Calculated properties

formula  symmetry  case  method  result
Zr4IrGa  P4/mcc, No. 124  -  r²SCAN  magnitude of CQ(Ga) 27.3 MHz; highest Ga NQR frequency 13.7 MHz
WMoF6  R-3, No. 148  -  r2SCAN+U  W magnetic moment 1.51 μ_B; Mo magnetic moment -1.74 μ_B
ScSb3S6  P2_1/m, No. 11  CB electrons  HSE06 + spin-orbit coupling  S (900 K, doping 1e+18 cm⁻³) -608 uV/K; S (900 K, doping 1e+19 cm⁻³) -411 uV/K; S (900 K, doping 1e+20 cm⁻³) -216 uV/K; S (900 K, doping 1e+21 cm⁻³) -67 uV/K
MgHg2Zn3Te6  P3m1  -1.2% uniaxial strain along [0001]  r²SCAN  lowest zone-center optical phonon frequency (negative if imaginary) 16.44 cm⁻¹
MgTe2F10  Ibam, No. 72  -  r2SCAN+rVV10  avg. Bader charge (Mg) 1.81 e; avg. Bader charge (Te) 2.80 e; avg. Bader charge (F) -0.74 e
BaMgSbF  P4/nmm, No. 129  -  G₀W₀@r2SCAN (with r2SCAN's spin-orbit coupling added)  computed G0W0+SOC direct–fundamental gap difference 0.00 eV
MoSeS  P-3m1, No. 164  N_Se defect, under the most favorable growth conditions for the defect  r2SCAN+rVV10 with HSE06 band edges  formation energy in the 0 charge state with the Fermi level at the valence band maximum 1.44 eV; formation energy in the -1 charge state with the Fermi level at the valence band maximum 1.62 eV
SrCa3Sn4O12  Pm, No. 6  -  r²SCAN  powder SHG coefficient 0.36 pm/V; d_max for E(2ω) ∥ E(ω) 0.49 pm/V; Miller's rule coefficient Δ 0.014 pm/V